Calculated properties

According to r2SCAN meta-GGA, triclinic Cu$_4$Al$_4$Si$_7$Se$_{10}$S$_8$ (space group P1) has a net moment per formula unit of 0.00 μB.
According to DFT (PBEsol), triclinic Fe$_2$Co$_3$Ni$_3$ (space group P-1) (remark: another spin order may be lower) has a net moment per formula unit of 11.60 μB.
According to r2SCAN meta-GGA, tetragonal BaPd$_5$As$_2$ (space group I4/mmm) has a net moment per formula unit of 0.00 μB.
According to r2SCAN meta-GGA, tetragonal palladium sulfide has a net moment per formula unit of 0.00 μB.
At the DFT (PBEsol) level, tetragonal UCuP$_2$ (space group P4/nmm) (remark: another spin order may be lower) shows a net moment per formula unit of 1.99 μB.
According to r2SCAN meta-GGA, tetragonal NaTa$_{12}$Nb$_4$W$_5$Se$_2$ (space group P4/mmm) has a net moment per formula unit of 0.00 μB.
At the r2SCAN meta-GGA level, orthorhombic Ti$_5$Rh$_6$Sn (space group Immm) shows a net moment per formula unit of 0.00 μB.
According to r2SCAN meta-GGA, Sr18Ni6O29 (space group Pmmm) (remark: the magnetic order is undecided) has a net moment per formula unit of 3.07 μB.
According to r2SCAN meta-GGA, cubic MnCoPtAl (space group F-43m) has a net moment per formula unit of 5.02 μB.
At the r2SCAN meta-GGA level, Ti5ON4 (space group Immm) shows a net moment per formula unit of 0.00 μB.
According to r²SCAN+rVV10, tetragonal V$_2$OI$_2$ (space group I4/mmm) has a net moment per formula unit of 0.00 μB.
At the r2SCAN meta-GGA level, Y5Rh (space group C2/m) shows a net moment per formula unit of 0.00 μB.
At the DFT (PBE) level, monoclinic KMnCrS$_4$ (space group P2$_1$/m) shows a net moment per formula unit of 3.00 μB.
According to HSE06+D3, B3P2N (space group Cmc21) has a net moment per formula unit of 0.00 μB.
At the DFT (PBEsol) level, tetragonal Ti$_2$ZnIn (space group P4/mmm) shows a net moment per formula unit of 0.00 μB.
According to r²SCAN+rVV10, tetragonal RbSmSe$_4$ (space group P4/nbm) (remark: 4f moments left out) has a net moment per formula unit of 0.00 μB.